{"formula": "Al4Ga2O10", "sg": "Pnnm", "xc": "DFT (r2SCAN)", "volume of the conventional unit cell [Å³]": 384.3, "number of formula units Z": 2}
{"formula": "BaCu2O3", "sg": "Cmmm", "xc": "DFT (LDA)", "unit-cell volume (12 atoms) [Å³]": 171.5, "volume per atom [Å³]": 14.29}
{"formula": "NV", "sg": "Fm-3m", "xc": "GFN1-xTB (tight binding)", "unit cell volume [Å³]": 66.65, "number of formula units Z": 4}
{"formula": "LaNNi2P", "sg": "Cmcm", "xc": "DFT (r2SCAN)", "cell volume V (20 atoms) [Å³]": 274.3}
{"formula": "CsCuTe3Ti", "sg": "Cmcm", "xc": "r²SCAN+rVV10", "unit cell volume (Z = 4) [Å³]": 725.0}
{"formula": "Bi2MnSr", "sg": "I-4m2", "xc": "MACE-MPA-0 (machine-learned potential)", "volume of the conventional unit cell (Z = 4) [Å³]": 487.8}
{"formula": "BaGeSb2", "sg": "I-42d", "xc": "DFT (r2SCAN)", "unit cell volume [Å³]": 557.8, "number of formula units Z": 4, "volume per atom [Å³]": 34.86}
{"formula": "MgOY2", "sg": "R-3m", "xc": "DFT (r2SCAN)", "unit cell volume (hexagonal axes) [Å³]": 257.3, "number of formula units Z": 3}
{"formula": "Cs2Np2SeS3", "sg": "P3m1", "xc": "r²SCAN+rVV10", "cell volume V [Å³]": 249.4, "number of formula units Z": 1}
{"formula": "L12 FePd3", "xc": "r²SCAN+rVV10", "volume of the unit cell (Z = 1) [Å³]": 57.06, "volume per atom [Å³]": 14.27}
{"formula": "Si-II", "xc": "PBE+D3(BJ)", "cell volume (4 atoms) [Å³]": 58.52}
{"formula": "Ba2O6SnTi", "sg": "Pmm2", "xc": "DFT (r2SCAN)", "unit cell volume (10 atoms) [Å³]": 135.5}